r2SCAN gives ZrSi (space group Fm-3m) a unit cell volume of 157.7 Å³, a number of atoms in the cell of 8 and a volume per atom of 19.71 Å³.
r2SCAN gives Mg5Se4S (space group Immm) a unit cell volume (20 atoms) of 398.0 Å³ and a volume per atom of 19.90 Å³.
r2SCAN+U gives AgMoF8 (space group P31c) a unit cell volume of 318.6 Å³ and a number of atoms in the cell of 20.
rVV10 gives HgSnS2 (space group P63mc) a unit cell volume (8 atoms) of 219.2 Å³.
HSE06 predicts that Cd2TeSe (space group P-4m2) has a unit cell volume of 128.1 Å³ and a number of formula units Z of 1.
MACE-MPA-0 (machine-learned potential) gives CaMnPBr (space group P4/mmm) (remark: not the ground state) a unit cell volume of 93.68 Å³ and a number of formula units Z of 1.
rigid-ion Morse (force field) gives Mg2TiO4 (space group Imma) a unit cell volume of 614.1 Å³, a number of formula units Z of 8 and a volume per atom of 10.97 Å³.
PBE+D3(BJ) gives In2Ga2SSe3 (space group Cm) a unit cell volume of 415.2 Å³ and a number of formula units Z of 2.
SevenNet-l3i5 (machine-learned potential) predicts that In3P2Sb (space group I-4m2) has a unit cell volume of 356.0 Å³ and a number of formula units Z of 2.
PBEsol predicts that Ca4RuIr3Ga2Si2 (space group Fmm2) has a unit cell volume (48 atoms) of 963.5 Å³.
PET-OMat-S (machine-learned potential) predicts that Cd2SSe (space group P3m1) has a unit cell volume of 223.9 Å³, a number of formula units Z of 2 and a volume per atom of 27.98 Å³.
PBEsol gives Al5P3As2 (space group R3m) a unit cell volume (hexagonal axes) of 642.5 Å³ and a number of atoms in the cell of 30.